When MgMnIr4Ga2 in P4/mmm is calculated with r²SCAN+SOC, the MAE density is 5.62 MJ/m³ and the magnetocrystalline anisotropy energy is 3.9 meV per magnetic atom.

When Fe₃Ir in R-3m, rhombohedral is calculated with r²SCAN+SOC, the MAE density is -14.6 MJ/m³, the magnetocrystalline anisotropy energy is -1.6 meV per magnetic atom and the spin part of the magnetisation is 2.15 T.

We ran r²SCAN+SOC on Mn2TiF8 in C2/m and found that its MAE density is 0.13 MJ/m³ and its magnetocrystalline anisotropy energy is 0.054 meV per magnetic atom.

When Mn2Ru4GaGe in R-3m is calculated with r²SCAN+SOC, the MAE density is 1.17 MJ/m³ and the magnetocrystalline anisotropy energy is 0.39 meV per magnetic atom.

We ran r²SCAN+SOC on SrCo4O8 in C2/m and found that its MAE density is 0.0035 MJ/m³ and its magnetocrystalline anisotropy energy is 0.0018 meV per magnetic atom.

We ran r²SCAN+SOC on Ra₂MnThO₆ in Fm-3m, cubic and found that its MAE density is -0.049 MJ/m³ and its magnetocrystalline anisotropy energy is -0.047 meV per magnetic atom.

When Y₂MnN₃ in Immm, orthorhombic is calculated with r²SCAN+SOC, the MAE density is 0.87 MJ/m³ and the magnetocrystalline anisotropy energy is 0.42 meV per magnetic atom.

We ran r²SCAN+SOC on Ag₂MnSnTe₄ in I-42m, tetragonal and found that its MAE density is 0.057 MJ/m³ and its magnetocrystalline anisotropy energy is 0.092 meV per magnetic atom.

We ran r²SCAN+SOC on MgMn₂RuC in P4/mmm, tetragonal and found that its MAE density is -1.86 MJ/m³ and its magnetocrystalline anisotropy energy is -0.38 meV per magnetic atom.

When BaOsCl6 in R-3m is calculated with r²SCAN+SOC (remark: may be wrong, to judge by measurements), the MAE density is -60.1 MJ/m³ and the magnetocrystalline anisotropy energy is -76 meV per magnetic atom.

When TlMnAcBr6 in P-31c is calculated with r²SCAN+SOC, the MAE density is -0.018 MJ/m³ and the magnetocrystalline anisotropy energy is -0.037 meV per magnetic atom.

When FeRu2Ir9 in P4/mmm is calculated with r²SCAN+SOC, the MAE density is 1.40 MJ/m³ and the magnetocrystalline anisotropy energy is 1.5 meV per magnetic atom.